{"formula": "PbMnF6", "sg": "R-3", "xc": "PBEsol", "remark": "other calculations of this phase find no net moment", "net moment [μB/formula unit]": 3.00}
{"formula": "HfMgNa₂Te₄", "sg": "P2/m", "xc": "r2SCAN", "net moment [μB/formula unit]": 0.00}
{"formula": "Ga₂Ni₂O₅", "sg": "P-1", "xc": "r2SCAN+U", "remark": "the magnetic order is undecided", "net moment [μB/formula unit]": 1.00}
{"formula": "PrCo3O6", "sg": "Cm", "xc": "r2SCAN", "remark": "4f moments left out", "net moment [μB/formula unit]": 0.00}
{"formula": "Ni47PtCu16", "sg": "I4/mmm", "xc": "r2SCAN", "net moment [μB/formula unit]": 27.43}
{"formula": "Ti4B2N", "sg": "C2/m", "xc": "r2SCAN", "net moment [μB/formula unit]": 0.00}
{"formula": "InAuTe₂", "sg": "P4₂/mbc", "xc": "r2SCAN+rVV10", "net moment [μB/formula unit]": 0.00}
{"formula": "FePtSe", "sg": "P-3m1", "xc": "SOGGA", "remark": "another spin order may be lower", "net moment [μB/formula unit]": 2.56}
{"formula": "Pd₈Y", "sg": "I4/mmm", "xc": "r2SCAN", "net moment [μB/formula unit]": 0.00}
{"formula": "CsBrF₂", "sg": "R-3m", "xc": "r2SCAN+rVV10", "net moment [μB/formula unit]": 0.00}
{"formula": "Mn₂Ag₃LiO₆", "sg": "C2/m", "xc": "PBE", "net moment [μB/formula unit]": 0.00}
{"formula": "VCu₃O₄", "sg": "C222", "xc": "r2SCAN+U", "net moment [μB/formula unit]": 0.00}
{"formula": "Nb2Co3Ge", "sg": "P63/mmc", "xc": "r2SCAN", "net moment [μB/formula unit]": 6.39}
{"formula": "Pb₂Li₇", "sg": "P-3m1", "xc": "r2SCAN", "net moment [μB/formula unit]": 0.00}
{"formula": "CoPd4Ga3", "sg": "Pbam", "xc": "r2SCAN", "net moment [μB/formula unit]": 0.00}
{"formula": "RuTl₄O₄", "sg": "C2/m", "xc": "HSE06", "remark": "another spin order may be lower", "net moment [μB/formula unit]": 2.00}
{"formula": "BiPb₂K₂Sb", "sg": "P3m1", "xc": "r2SCAN", "net moment [μB/formula unit]": 0.00}
{"formula": "Na2Cr2CP2", "sg": "I4/mmm", "xc": "r2SCAN+rVV10", "remark": "the magnetic order is undecided", "net moment [μB/formula unit]": 3.93}
{"formula": "Na2RhSnO6", "sg": "P21/c", "xc": "r2SCAN", "net moment [μB/formula unit]": 0.00}
{"formula": "CoB", "sg": "Pnma", "xc": "r2SCAN", "net moment [μB/formula unit]": 0.00}
{"formula": "zincblende ZnPo", "xc": "r2SCAN+rVV10", "net moment [μB/formula unit]": 0.00}
{"formula": "RhNi₃La₂", "sg": "R-3m", "xc": "r2SCAN", "net moment [μB/formula unit]": 0.00}
{"formula": "GdZnSn2", "sg": "P4/nmm", "xc": "HSE06", "remark": "other calculations of this phase find no net moment", "net moment [μB/formula unit]": 7.09}
{"formula": "Ti3RuO8", "sg": "Cm", "xc": "r2SCAN+U", "net moment [μB/formula unit]": 0.67}
{"formula": "VBeCsS₃", "sg": "C222₁", "xc": "r2SCAN", "remark": "the magnetic order is undecided", "net moment [μB/formula unit]": 2.00}
{"formula": "Cu₄PtPd₂", "sg": "R-3m", "xc": "r2SCAN", "net moment [μB/formula unit]": 0.00}
{"formula": "Cs2NaNbI6", "sg": "Fm-3m", "xc": "r2SCAN+rVV10", "net moment [μB/formula unit]": 0.00}
{"formula": "L12-ordered PtFe₃", "xc": "HSE06", "net moment [μB/formula unit]": 9.70}
{"formula": "Y₂O₂S", "sg": "P6₃/mmc", "xc": "r2SCAN", "net moment [μB/formula unit]": 0.00}
{"formula": "CuTa₂Hf", "sg": "P4/nmm", "xc": "r2SCAN", "net moment [μB/formula unit]": 0.00}
{"formula": "Li7Mn2O6F3", "sg": "R-3", "xc": "r2SCAN+U", "remark": "the magnetic order is undecided", "net moment [μB/formula unit]": 6.00}
{"formula": "Sr6Al7O16", "sg": "I-43d", "xc": "r2SCAN", "net moment [μB/formula unit]": 0.00}